Calculated properties

Calculations on Hf in Fm-3m with PBEsol yield a conventional cell volume (4 atoms) of 86.71 Å³ and a volume per atom of 21.68 Å³.
With MACE-MPA-0 (a learned potential that was trained on PBE), at its own relaxed structure and not DFT's, we obtain for B2 ScIr a conventional cell volume (Z = 1) of 33.56 Å³.
Calculations on the iridium cobalt silicide IrCoSi₂ in P2₁, monoclinic with PBEsol yield a conventional cell volume of 95.98 Å³, a number of atoms in the cell of 8 and a volume per atom of 12.00 Å³.
With SevenNet-l3i5 (machine-learned potential), we obtain for copper gallium oxide in P3m1, trigonal a conventional cell volume of 49.20 Å³ and a number of atoms in the cell of 4.
Calculations on the hafnium niobium oxide HfNbO₄ in P2₁/c, monoclinic with r2SCAN yield a conventional cell volume (24 atoms) of 270.5 Å³ and a volume per atom of 11.27 Å³.
Calculations on the titanium tungsten nitride TiWN in P3m1, trigonal with PBE yield a conventional cell volume (Z = 1) of 36.84 Å³ and a volume per atom of 12.28 Å³.
With RPBE, we obtain for intermetallic TaAl₂ in Cmmm, orthorhombic a conventional cell volume of 196.4 Å³ and a number of atoms in the cell of 12.
Calculations on TiMo in Pm-3m with PBEsol yield a conventional cell volume of 30.54 Å³ and a number of formula units Z of 1.
With r2SCAN, we obtain for KRb2Ag3O6 in C2/m a conventional cell volume (48 atoms) of 806.4 Å³ and a volume per atom of 16.80 Å³.
Calculations on Pb2Zn2SeTe3 in P3m1 with r2SCAN yield a conventional cell volume of 281.4 Å³ and a number of formula units Z of 1.
With PET-OMat-S (machine-learned potential), we obtain for Li₂HCl in R-3m, rhombohedral a conventional cell volume (hexagonal axes) of 158.0 Å³ and a number of atoms in the cell of 12.
Calculations on intermetallic Cu₃Zn₂Al in P4/mmm, tetragonal with PET-OMat-S (machine-learned potential) yield a conventional cell volume (Z = 1) of 78.05 Å³.
With PBEsol, we obtain for the calcium magnesium arsenide CaMg₂As₂ in P-3m1, trigonal a conventional cell volume of 114.7 Å³ and a number of formula units Z of 1.
Calculations on xenotime-type scandium phosphate with r²SCAN+D4 yield a conventional cell volume (24 atoms) of 249.6 Å³.
Calculations on intermetallic CaMgIn in P-62m, hexagonal with r2SCAN yield a conventional cell volume (Z = 3) of 242.1 Å³.
Calculations on Li2TaNbO6 in R3 with HSE06 yield a conventional cell volume (hexagonal axes) of 315.3 Å³, a number of formula units Z of 3 and a volume per atom of 10.51 Å³.
With PBEsol, we obtain for the potassium sodium silver oxide K₂NaAgO₂ in P-4m2, tetragonal a conventional cell volume of 99.84 Å³, a number of atoms in the cell of 6 and a volume per atom of 16.64 Å³.
Calculations on Cd3Ga2O6 in R3m with MACE-MPA-0 (machine-learned potential) yield a conventional cell volume (hexagonal axes, Z = 3) of 455.1 Å³ and a volume per atom of 13.79 Å³.
With HSE06, we obtain for Ag2ZnSiO4 in Pc a conventional cell volume (Z = 2) of 211.0 Å³ and a volume per atom of 13.19 Å³.
With PET-MAD-S 1.6 (machine-learned potential), we obtain for ZnHfN2 in I-42d a conventional cell volume (16 atoms) of 212.9 Å³.
With r2SCAN, we obtain for the calcium scandium germanide CaSc₂Ge₂ in I4/mmm, tetragonal a conventional cell volume of 235.9 Å³ and a number of formula units Z of 2.
With r2SCAN, we obtain for the barium magnesium silicide Ba₂Mg₆Si₃ in P-62m, hexagonal a conventional cell volume of 285.7 Å³, a number of formula units Z of 1 and a volume per atom of 25.97 Å³.
Calculations on the aluminum tin tantalum oxide AlSnTaO₆ in P4₂nm, tetragonal with r²SCAN+rVV10 yield a conventional cell volume of 194.0 Å³, a number of atoms in the cell of 18 and a volume per atom of 10.78 Å³.
Calculations on osbornite (titanium nitride) with r2SCAN yield a conventional cell volume (8 atoms) of 75.82 Å³.
Calculations on intermetallic LiNbRhGa in F-43m, cubic with r²SCAN0 yield a conventional cell volume of 222.4 Å³ and a number of formula units Z of 4.
With r2SCAN, we obtain for the terbium copper germanide Tb₂CuGe₆ in Amm2, orthorhombic a conventional cell volume of 349.9 Å³, a number of atoms in the cell of 18 and a volume per atom of 19.44 Å³.
With PBE, we obtain for Cu₂In₂STe₂Se in P1, triclinic a conventional cell volume of 216.9 Å³, a number of formula units Z of 1 and a volume per atom of 27.11 Å³.
Calculations on Cs₂VO₄H in Cmc2₁, orthorhombic with r2SCAN yield a conventional cell volume (32 atoms) of 688.0 Å³.
With HSE06, we obtain for Ta3NbMo3Pt in Pmmm a conventional cell volume (Z = 1) of 132.1 Å³.
With HSE06, we obtain for intermetallic Cu₃Ag₆In₂ in C2/m, monoclinic a conventional cell volume (22 atoms) of 372.8 Å³ and a volume per atom of 16.94 Å³.
Calculations on zinc oxide in Cmmm, orthorhombic with r2SCAN yield a conventional cell volume (28 atoms) of 308.6 Å³.
Calculations on the rubidium scandium bismuth selenide Rb₂Sc₂Bi₂Se in I4/mmm, tetragonal with PET-OMat-S (machine-learned potential) yield a conventional cell volume of 501.4 Å³, a number of formula units Z of 2 and a volume per atom of 35.81 Å³.